rhombohedral BaTiF6 in #166, free holes | r²SCAN + SOC | Seebeck coefficient at 300 K (doping 1e+18 per cm³): 669 μV/K | Seebeck coefficient at 300 K (doping 1e+19 per cm³): 471 μV/K | Seebeck coefficient at 300 K (doping 1e+20 per cm³): 276 μV/K | Seebeck coefficient at 300 K (doping 1e+21 per cm³): 108 μV/K
gamma-TaON, free holes | HSE06 + SOC | Seebeck coefficient at 300 K (doping 1e+18 per cm³): 715 μV/K | Seebeck coefficient at 300 K (doping 1e+19 per cm³): 517 μV/K | Seebeck coefficient at 300 K (doping 1e+20 per cm³): 321 μV/K | Seebeck coefficient at 300 K (doping 1e+21 per cm³): 132 μV/K
tetragonal CuGa2AsS2 in #119, free holes | HSE06 + SOC | Seebeck coefficient at 300 K (doping 1e+18 per cm³): 498 μV/K | Seebeck coefficient at 300 K (doping 1e+19 per cm³): 306 μV/K | Seebeck coefficient at 300 K (doping 1e+20 per cm³): 151 μV/K | Seebeck coefficient at 300 K (doping 1e+21 per cm³): 55 μV/K
chalcopyrite CuGaSe2 in #122, electrons in the conduction band | HSE06 + SOC | Seebeck coefficient at 300 K (doping 1e+18 per cm³): -222 μV/K | Seebeck coefficient at 300 K (doping 1e+19 per cm³): -76 μV/K | Seebeck coefficient at 300 K (doping 1e+20 per cm³): -22 μV/K
trigonal Hf2(CN2)N2 in #164, electrons in the conduction band | HSE06 + SOC | Seebeck coefficient at 300 K (doping 1e+18 per cm³): -571 μV/K | Seebeck coefficient at 300 K (doping 1e+19 per cm³): -374 μV/K | Seebeck coefficient at 300 K (doping 1e+20 per cm³): -188 μV/K | Seebeck coefficient at 300 K (doping 1e+21 per cm³): -45 μV/K
corundum-type Mg4Ta2O9 in #165, electrons in the conduction band | r²SCAN + SOC | Seebeck coefficient at 300 K (doping 1e+18 per cm³): -544 μV/K | Seebeck coefficient at 300 K (doping 1e+19 per cm³): -348 μV/K
Ca3Ta2O8 in C2/c, electrons | HSE06 + SOC (remark: The electrons are so heavy that they may hop rather than move in bands, which the calculation assumes) | Seebeck coefficient at 300 K (doping 1e+18 per cm³): -726 μV/K | Seebeck coefficient at 300 K (doping 1e+19 per cm³): -528 μV/K | Seebeck coefficient at 300 K (doping 1e+20 per cm³): -332 μV/K | Seebeck coefficient at 300 K (doping 1e+21 per cm³): -145 μV/K
tetragonal Ga2SbP in #115, electrons in the conduction band | HSE06 + SOC | Seebeck coefficient at 300 K (doping 1e+18 per cm³): -257 μV/K | Seebeck coefficient at 300 K (doping 1e+19 per cm³): -139 μV/K | Seebeck coefficient at 300 K (doping 1e+20 per cm³): -55 μV/K
cubic HgCd3S4 in #215, free holes | HSE06 + SOC | Seebeck coefficient at 300 K (doping 1e+18 per cm³): 581 μV/K | Seebeck coefficient at 300 K (doping 1e+19 per cm³): 384 μV/K | Seebeck coefficient at 300 K (doping 1e+20 per cm³): 198 μV/K | Seebeck coefficient at 300 K (doping 1e+21 per cm³): 61 μV/K
monoclinic Ag2HgGeTeS3 in #8, free holes | r²SCAN + SOC (remark: The undoped crystal's own electrons and holes change the coefficient by 10 μV/K or more up to 10¹⁸ per cm³ at 300 K, up to 10¹⁹ at 600 K and up to 10²⁰ at 900 K, and the second set's often at heavier doping and lower temperature too. Those values, of which some even have their sign reversed, hang on the gap, and on giving electrons and holes the same relaxation time. r2SCAN usually makes a gap too narrow. HSE06 gives these bands a gap of 0.80 eV) | Seebeck coefficient at 300 K (doping 1e+18 per cm³): 562 μV/K | Seebeck coefficient at 300 K (doping 1e+19 per cm³): 383 μV/K | Seebeck coefficient at 300 K (doping 1e+20 per cm³): 199 μV/K | Seebeck coefficient at 300 K (doping 1e+21 per cm³): 55 μV/K
rhombohedral Zn4Se3S in #160, free holes | HSE06 + SOC | Seebeck coefficient at 300 K (doping 1e+18 per cm³): 435 μV/K | Seebeck coefficient at 300 K (doping 1e+19 per cm³): 246 μV/K | Seebeck coefficient at 300 K (doping 1e+20 per cm³): 103 μV/K | Seebeck coefficient at 300 K (doping 1e+21 per cm³): 40 μV/K
AgHg2BSe4 in I-4, electrons | HSE06 + SOC | Seebeck coefficient at 300 K (doping 1e+18 per cm³): -182 μV/K | Seebeck coefficient at 300 K (doping 1e+19 per cm³): -58 μV/K
orthorhombic GeF2 in #62, free holes | r²SCAN + SOC | Seebeck coefficient at 300 K (doping 1e+18 per cm³): 770 μV/K | Seebeck coefficient at 300 K (doping 1e+19 per cm³): 572 μV/K | Seebeck coefficient at 300 K (doping 1e+20 per cm³): 375 μV/K | Seebeck coefficient at 300 K (doping 1e+21 per cm³): 188 μV/K
orthorhombic AgCuS in #62, electrons in the conduction band | HSE06 + SOC | Seebeck coefficient at 300 K (doping 1e+18 per cm³): -441 μV/K | Seebeck coefficient at 300 K (doping 1e+19 per cm³): -247 μV/K | Seebeck coefficient at 300 K (doping 1e+20 per cm³): -96 μV/K | Seebeck coefficient at 300 K (doping 1e+21 per cm³): -66 μV/K
hexagonal TlMo3Te3 in #176, free holes | r²SCAN + SOC (remark: The undoped crystal's own electrons and holes change the coefficient by 10 μV/K or more up to 10²⁰ per cm³ at 300 K, up to 10²⁰ at 600 K and up to 10²⁰ at 900 K, and the second set's often at heavier doping and lower temperature too. Those values, of which some even have their sign reversed, hang on the overlap, and on giving electrons and holes the same relaxation time. r2SCAN can close a real gap. HSE06 gives these bands no gap) | Seebeck coefficient at 300 K (doping 1e+18 per cm³): 27 μV/K | Seebeck coefficient at 300 K (doping 1e+19 per cm³): 27 μV/K | Seebeck coefficient at 300 K (doping 1e+20 per cm³): 6 μV/K | Seebeck coefficient at 300 K (doping 1e+21 per cm³): -16 μV/K
cubic Zn3BeTe4 in #215, electrons in the conduction band | r²SCAN + SOC | Seebeck coefficient at 300 K (doping 1e+18 per cm³): -469 μV/K | Seebeck coefficient at 300 K (doping 1e+19 per cm³): -279 μV/K | Seebeck coefficient at 300 K (doping 1e+20 per cm³): -127 μV/K | Seebeck coefficient at 300 K (doping 1e+21 per cm³): -47 μV/K